## LiAg (space group P4/mmm), 1/1 superlattice
GGA-PBEsol results
ρ_0λ along c: 9.995 10⁻¹⁶ Ω m²

## hexagonal close-packed Ti, at 4.5 GPa
optB88-vdW results
ρ_0λ along c: 9.587 10⁻¹⁶ Ω m²

## Hf2Si (space group I4/mcm)
r2SCAN meta-GGA results
ρ_0λ along c: 12.35 10⁻¹⁶ Ω m²

## LuPdGe (space group P63mc)
GGA-PBEsol results
ρ_0λ along c: 7.453 10⁻¹⁶ Ω m²

## hcp Hf (space group P63/mmc)
vdW-DF-cx results
ρ_0λ along c: 11.40 10⁻¹⁶ Ω m²

## L11 PtCu (space group R-3m), at 15 GPa
r2SCAN meta-GGA results
ρ_0λ along c: 14.62 10⁻¹⁶ Ω m²

## rutile-type RuO2, at 1.5 GPa
GGA-PBEsol results
ρ_0λ along c: 11.24 10⁻¹⁶ Ω m²

## LiPt (space group P-6m2)
r2SCAN meta-GGA results
ρ_0λ along c: 33.53 10⁻¹⁶ Ω m²

## L12 Ni3Ge (space group Pm-3m), [111] axis strained uniaxially by +1.6%
GGA-PBEsol results
ρ_0λ along c: 27.25 10⁻¹⁶ Ω m²
elastic strain energy: 2.631 meV atom⁻¹
longitudinal stress in uniaxial tension (+) or compression (−): 4.720 GPa

## CuAl (space group P63/mmc), in the AgAl lattice
GGA-PBEsol results
ρ_0λ along c: 11.35 10⁻¹⁶ Ω m²

## LaNi2P2 (space group I4/mmm)
GGA-PBEsol results
ρ_0λ along c: 12.66 10⁻¹⁶ Ω m²

## Al3N2As (space group P3m1)
GGA-PBEsol results
ρ_0λ along c: 23.24 10⁻¹⁶ Ω m²

## D022 NbAl3
GGA-PBEsol results
ρ_0λ along c: 65.02 10⁻¹⁶ Ω m²

## ZrTa2C3 (space group I4/mmm)
r2SCAN meta-GGA results
ρ_0λ along c: 8.742 10⁻¹⁶ Ω m²

## Be (space group P63/mmc)
GGA-PBEsol results
ρ_0λ along c: 25.00 10⁻¹⁶ Ω m²

## TaWGe4 (space group P4/mmm)
r2SCAN meta-GGA results
ρ_0λ along c: 45.19 10⁻¹⁶ Ω m²

## β-MoB2, +1.5% biaxial (0001) strain at constant perpendicular cell length
GGA-PBEsol results
ρ_0λ along c: 7.017 10⁻¹⁶ Ω m²
elastic strain energy: 8.932 meV atom⁻¹
mean in-plane stress σ_∥ (positive = tensile): 10.15 GPa

## YAuSn (space group P63mc)
GGA-PBEsol results
ρ_0λ along c: 117.0 10⁻¹⁶ Ω m²

## SrSnGe (space group P-6m2)
GGA-PBEsol results
ρ_0λ along c: 27.06 10⁻¹⁶ Ω m²

## HfTaVC2 (space group R3m)
r2SCAN meta-GGA results
ρ_0λ along c: 22.67 10⁻¹⁶ Ω m²

## CaNi2Si2 (space group I4/mmm), in the LaNi2Si2 lattice
r2SCAN meta-GGA results
ρ_0λ along c: 11.44 10⁻¹⁶ Ω m²

## NbSiAs (space group P4/nmm), at 2 GPa
GGA-PBEsol results
ρ_0λ along c: 51.87 10⁻¹⁶ Ω m²

## hcp Zn
r2SCAN meta-GGA results
ρ_0λ along c: 7.499 10⁻¹⁶ Ω m²

## bct Sn (space group I4/mmm)
GGA-PBEsol results
ρ_0λ along c: 6.448 10⁻¹⁶ Ω m²
Voigt–Reuss–Hill shear modulus: 6.94 GPa
polycrystalline Young's modulus (Hill): 19.88 GPa
isotropic Poisson ratio (VRH): 0.432
polycrystalline longitudinal sound velocity: 2.797 km s⁻¹
transverse elastic wave velocity in the polycrystal: 0.965 km s⁻¹
measured: Sn (I41/amd): longitudinal speed of sound = 3380 m/s, or 3.38 km/s (293 K), transverse speed of sound = 1.67 km/s (298 K); Sn (tetragonal, I41/amd): Poisson's ratio = 0.33 (298 K); Sn (β, I41/amd): Young's modulus = 50 GPa (298 K); Sn (β-Sn (white), I41/amd): shear modulus = 19.9 GPa

## LiMg2P2 (space group I4/mmm)
GGA-PBEsol results
ρ_0λ along c: 17.45 10⁻¹⁶ Ω m²

## hcp Mg
GGA-PBEsol results
ρ_0λ along c: 8.950 10⁻¹⁶ Ω m²

## Hf2Ge (space group I4/mcm)
GGA-PBEsol results
ρ_0λ along c: 10.20 10⁻¹⁶ Ω m²

## Pd2AuAgSn (space group P3m1), in the Pd2AuInSn lattice
r2SCAN meta-GGA results
ρ_0λ along c: 15.04 10⁻¹⁶ Ω m²

## AlB2-type HfB2 (space group P6/mmm), [0001] axis strained uniaxially by -2.4%
r2SCAN meta-GGA results
ρ_0λ along c: 25.15 10⁻¹⁶ Ω m²
elastic strain energy: 7.731 meV atom⁻¹
longitudinal stress in uniaxial tension (+) or compression (−): -10.31 GPa

## rock-salt HfC (space group Fm-3m), +3% uniaxial strain along [001], other dimensions held
GGA-PBEsol results
ρ_0λ along c: 25.26 10⁻¹⁶ Ω m²
elastic strain energy: 16.47 meV atom⁻¹
longitudinal stress in uniaxial tension (+) or compression (−): 13.67 GPa

## TaNbMoC2 (space group R3m), in the TaVMoC2 lattice
GGA-PBEsol results
ρ_0λ along c: 7.215 10⁻¹⁶ Ω m²

## HfSnTiN3 (space group I4mm)
GGA-PBEsol results
ρ_0λ along c: 68.53 10⁻¹⁶ Ω m²